Calculated properties

[PET-OMAD-S (machine-learned potential)] Si3CSn2 (Imm2), +1.5% biaxial strain in the (100) plane: strain-induced change in total energy = 3.828 meV atom⁻¹, half-trace of the in-plane stress tensor (compression negative) = 1.938 GPa
[HSE06] L12 CoPt3, +2.4% shear strain between [110] and [001]: lowest optical-branch frequency at the BZ center (negative for an imaginary mode) = 111.5 cm-1
[HSE06+SOC] Y3WB7 (Cmcm, #63): electrical conductivity per relaxation time σ/τ of the undoped material at 300 K = 41 ×10¹⁸ per Ω m s, electrical conductivity per relaxation time σ/τ of the undoped material at 600 K = 51 ×10¹⁸ per Ω m s, electrical conductivity per relaxation time σ/τ of the undoped material at 900 K = 61 ×10¹⁸ per Ω m s
[r2SCAN] HfTiZr2O2 (P1, #1): near-Fermi-level density of states (DOS, window half-width ≈ 0.4 eV) = 0.325 states/eV per atom